Bi1 Ca1 Fe2 O6 (space group I4mm)
functional: r2SCAN+U
field gradient Vzz (Ca): 1.43 ×10²¹ V/m²
field gradient's asymmetry (Ca): 0.00
quadrupole coupling size (Ca): 1.41 MHz
highest NQR line (Ca): 0.303 MHz
field gradient Vzz (Bi): -28.1 ×10²¹ V/m²
field gradient's asymmetry (Bi): 0.00

In7 Sn5 (space group Pmm2)
functional: DFT-PBEsol
energy of formation: 0.00 eV/atom

Ga1 Sc4 Te1 (space group P4/nmm)
functional: r2SCAN+rVV10
density: 4.78 g/cm³
energy above competing phases: 55 meV/atom
cohesive energy: 4.44 eV/atom
states at Fermi level: 0.47 per eV per atom

In2 S4 Sc1 (space group R-3m)
functional: DFT-r2SCAN
phonon-limited resistivity at 300 K along the best direction in r2SCAN, with any correction for spin-orbit coupling: 252.91 μΩ cm

Na1 Nb1 Se2 (space group P63/mmc)
functional: DFT-r2SCAN
electron density of states mass: 2.1 m_e
effective density of conduction states at 300 K: 7.6e+19 per cm³
distance to the next conduction band: 0.54 eV
hole mass: 0.74 m_e
hole density of states mass: 0.75 m_e
effective density of valence states at 300 K: 1.6e+19 per cm³

F6 Ge2 Sr1 (space group C2/m)
functional: r2SCAN+rVV10
shear modulus: 15.4 GPa
Young's modulus: 40.5 GPa
Poisson ratio: 0.32
density: 4.00 g/cm³
hydrostatic bulk modulus: 34.6 GPa
universal anisotropy index: 4.4

ordered Ta1.25Nb0.75Se (space group I4mm)
functional: optB88-vdW
remark: doubtful: it includes the strain energy of another functional's geometry
energy of mixing from Ta2Se and Nb2Se in the P4/nmm structure: -28.41 meV/atom

ordered MgGe0.5Si0.5N2 (space group I-4)
functional: HSE06+BSE
refractive index at 589 nm with excitons: 2.243

SrNiC2 (space group Amm2), (102) surface, ending in 2 C over Sr, from the bulk band edges
functional: DFT-HSE06
surface ionization energy: 2.60 eV

K2 Nb1 O4 Tl1 (space group I-42m)
functional: DD-r2SCANH
calculated smallest direct gap: 6.168 eV

Ir1 O6 Sr2 Zn1 (space group I4/m)
functional: DFT-r2SCAN
Neel temperature: 68 K
mean field temperature: 107 K
Curie Weiss temperature: -220 K
magnon bandwidth: 31 meV
fastest magnon speed: 19 km/s
slowest magnon speed: 7.5 km/s

Ag2 Al1 Sc1 Se4 (space group Pmn21)
functional: r2SCAN+rVV10
calculated band gap: 1.99 eV

P-3m1 Li2CeN2(0001) on P63/mmc MoTe2(0001)
functional: r2SCAN+rVV10
work of separation: 0.468 J/m²
shortest distance across: 3.27 Å
interface dipole: -1.45 eV

CaIrZn3 (space group P4/nmm)
functional: DFT-r2SCAN
mean interband ε2 from 800 to 2500 nm: 12

Nb1 V3 W2 (space group Cmmm)
functional: DFT-r2SCAN
interband ε2 (3 eV): 21
interband ε2 (5 eV): 21

Ag1 La1 O2 (space group R-3m), holes in the valence band
functional: HSE06 + SOC
highest power factor over relaxation time (300 K): 36 ×10¹⁰ W/(m K² s)
highest power factor over relaxation time (600 K): 53 ×10¹⁰ W/(m K² s)
highest power factor over relaxation time (900 K): 65 ×10¹⁰ W/(m K² s)